We ran r2SCAN+U on Fe2LaO7Sr2 (I4/mmm) and found that its electrons per atom (filled shells, O 2p) is 5.1 and its band centre from the Fermi level (filled shells, O 2p) is -3.14 eV.
When AlNiRuY2 (Imm2) is calculated with r2SCAN meta-GGA, the electrons per atom (filled shells, Y 4d) is 2.0, the band centre from the Fermi level (filled shells, Y 4d) is -2.23 eV, the electrons per atom (filled shells, Ni 3d) is 8.9, the band centre from the Fermi level (filled shells, Ni 3d) is -1.93 eV, the electrons per atom (filled shells, Ru 4d) is 7.6 and the band centre from the Fermi level (filled shells, Ru 4d) is -2.05 eV.
We ran r2SCAN+rVV10 on tetradymite-type Sb2SeTe2 (R-3m) and found that its electrons per atom (filled shells, Sb 5s) is 1.9, its band centre from the valence band top (filled shells, Sb 5s) is -9.04 eV, its electrons per atom (filled shells, Sb 5p) is 2.7, its electrons per atom (filled shells, Te 5s) is 1.9, its band centre from the valence band top (filled shells, Te 5s) is -11.40 eV and its electrons per atom (filled shells, Te 5p) is 4.2.
When GeNb8Sn2 (C2/m) is calculated with r2SCAN meta-GGA, the electrons per atom (filled shells, Ge 4s) is 1.3, the band centre from the Fermi level (filled shells, Ge 4s) is -9.28 eV, the electrons per atom (filled shells, Ge 4p) is 2.9 and the band centre from the Fermi level (filled shells, Ge 4p) is -3.30 eV.
When La3Sc7Pt4 (C2/m) is calculated with r2SCAN meta-GGA, the electrons per atom (filled shells, Pt 5d) is 8.9 and the band centre from the Fermi level (filled shells, Pt 5d) is -3.70 eV.
We ran r2SCAN+rVV10 on Br6CdCs2Hg (P21/c) and found that its electrons per atom (filled shells, Br 4p) is 5.6 and its band centre from the valence band top (filled shells, Br 4p) is -1.48 eV.
We ran r2SCAN meta-GGA on O6PaPbW (P-31c) and found that its electrons per atom (filled shells, Pa 5f) is 1.6, its band centre from the valence band top (filled shells, Pa 5f) is -4.39 eV, its electrons per atom (filled shells, W 5d) is 3.3, its band centre from the valence band top (filled shells, W 5d) is -6.05 eV, its electrons per atom (filled shells, O 2p) is 4.7 and its band centre from the valence band top (filled shells, O 2p) is -5.33 eV.
We ran r2SCAN meta-GGA on MoPt12Al3 (P4/mmm) and found that its electrons per atom (filled shells, Mo 4d) is 5.0, its band centre from the Fermi level (filled shells, Mo 4d) is -3.64 eV, its electrons per atom (filled shells, Pt 5d) is 8.9, its band centre from the Fermi level (filled shells, Pt 5d) is -3.80 eV, its electrons per atom (filled shells, Al 3p) is 2.1 and its band centre from the Fermi level (filled shells, Al 3p) is -5.11 eV.
We ran r2SCAN+rVV10 on C18H16O5S (P-1) and found that its electrons per atom (filled shells, S 3p) is 2.7 and its band centre from the valence band top (filled shells, S 3p) is -4.48 eV.
When La2Ni3Si5 (Ibam) is calculated with r2SCAN meta-GGA, the electrons per atom (filled shells, La 5d) is 2.5, the band centre from the Fermi level (filled shells, La 5d) is -3.17 eV, the electrons per atom (filled shells, La 4f) is 0.2, the band centre from the Fermi level (filled shells, La 4f) is -2.16 eV, the electrons per atom (filled shells, Ni 3d) is 8.9 and the band centre from the Fermi level (filled shells, Ni 3d) is -2.43 eV.
When C12H9ClN4OS (P-1) is calculated with r2SCAN+rVV10, the electrons per atom (filled shells, C 2p) is 2.5, the band centre from the valence band top (filled shells, C 2p) is -5.59 eV, the electrons per atom (filled shells, H 1s) is 0.6, the band centre from the valence band top (filled shells, H 1s) is -6.66 eV, the electrons per atom (filled shells, O 2p) is 4.6 and the band centre from the valence band top (filled shells, O 2p) is -3.88 eV.
When Sr4GeN4 (C2/c) is calculated with r2SCAN meta-GGA, the electrons per atom (filled shells, Ge 4s) is 1.0, the band centre from the valence band top (filled shells, Ge 4s) is -9.25 eV, the electrons per atom (filled shells, Ge 4p) is 1.2, the band centre from the valence band top (filled shells, Ge 4p) is -2.93 eV, the electrons per atom (filled shells, N 2p) is 4.6 and the band centre from the valence band top (filled shells, N 2p) is -1.34 eV.